Computed values

formula & space group & theory & result \\
\hline
Ca3PbSe4 (calcium lead selenide) & I4/mmm, no. 139 & DFT-PBEsol & conventional cell volume 842.4 Å³; number of formula units Z 4 \\
intermetallic Nb3VCr2Co2 & Pmm2, no. 25 & r²SCAN+rVV10 & cell volume (8 atoms) 108.9 Å³ \\
Ca7PbMo8O32 (calcium lead molybdenum oxide) & I-4, no. 82 & DFT-r2SCAN & volume of the unit cell 1268 Å³; number of formula units Z 2 \\
BaCaMg2In2 & P-3m1 & optB86b-vdW & cell volume 182.6 Å³; number of formula units Z 1 \\
CsScTe2 (cesium scandium telluride) & I-42d, no. 122 & r²SCANh & volume of the conventional unit cell 734.2 Å³; number of formula units Z 4 \\
CoPtPdNi & Pmmm & PET-OMat-S (machine-learned potential) & cell volume 53.20 Å³; number of atoms in the cell 4 \\
Al2InP3 (aluminum indium phosphide) & P6322, no. 182 & DFT-HSE06 & unit cell volume 212.2 Å³; number of formula units Z 2 \\
SnGeInSb3Te8 & Pm & DFT-PBE & unit-cell volume 438.2 Å³; number of formula units Z 1; volume per atom 31.30 Å³ \\
Ag2SeS & Cm, no. 8 & AM05 & conventional cell volume 160.7 Å³; number of atoms in the cell 8 \\
RbLuO2 & P63/mmc & DFT-r2SCAN & unit-cell volume (Z = 2) 129.7 Å³; volume per atom 16.21 Å³ \\
intermetallic CaLiBi & I4/mmm, no. 139 & WC & unit cell volume 327.8 Å³; number of atoms in the cell 12 \\
Ta2WMo2S10 & Cm & rVV10 & unit cell volume 569.7 Å³; number of atoms in the cell 30 \\